At the r2SCAN+rVV10 level, Cs3LiNp3S8 in R-3m shows a volume of the unit cell (hexagonal axes) of 1354 Å³, a number of formula units Z of 3 and a volume per atom of 30.10 Å³.
According to r²SCAN, rhombohedral Ta<sub>5</sub>Ni<sub>8</sub> intermetallic in R-3m has a volume of the unit cell (hexagonal axes, 39 atoms) of 518.3 Å³.
At the r²SCAN level, tetragonal CoRhPt<sub>4</sub>Al<sub>6</sub> intermetallic in I4/mmm shows a volume of the unit cell (24 atoms) of 331.6 Å³.
According to rev-vdW-DF2, monoclinic Zr<sub>3</sub>S<sub>2</sub>Se<sub>2</sub>Te<sub>2</sub> in C2/m has a volume of the unit cell (Z = 2) of 485.0 Å³ and a volume per atom of 26.94 Å³.
At the HSEsol level, monoclinic Hg<sub>2</sub>Mn<sub>2</sub>S<sub>3</sub>Te in Pm shows a volume of the unit cell of 195.0 Å³, a number of formula units Z of 1 and a volume per atom of 24.37 Å³.
According to DFT-LDA, tetragonal Pt<sub>2</sub>Co intermetallic in I4/mmm has a volume of the unit cell (6 atoms) of 80.04 Å³ and a volume per atom of 13.34 Å³.
At the r2SCAN+rVV10 level, MgSnS2 in I41/amd shows a volume of the unit cell of 339.8 Å³, a number of formula units Z of 4 and a volume per atom of 21.24 Å³.
According to DFT-LDA, trigonal ZnSiN<sub>2</sub> (zinc silicon nitride) in P3m1 has a volume of the unit cell (Z = 1) of 40.71 Å³.
At the PBE+D3 level, monoclinic barium gallium selenide Ba<sub>2</sub>GaSe<sub>4</sub> in P2<sub>1</sub>/c shows a volume of the unit cell of 1679 Å³ and a number of atoms in the cell of 56.
At the GGA-PBEsol level, orthorhombic magnesium cadmium sulfide MgCd<sub>2</sub>S<sub>3</sub> in Cmc2<sub>1</sub> shows a volume of the unit cell of 575.0 Å³ and a number of atoms in the cell of 24.
At the MACE-MPA-0 (machine-learned potential) level, hexagonal SrSe (strontium selenide) in P6<sub>3</sub>/mmc shows a volume of the unit cell of 126.1 Å³, a number of formula units Z of 2 and a volume per atom of 31.52 Å³.
According to DFT-LDA, orthorhombic lanthanum scandium nitride LaSc<sub>3</sub>N<sub>4</sub> in Cmmm has a volume of the unit cell of 202.3 Å³, a number of formula units Z of 2 and a volume per atom of 12.64 Å³.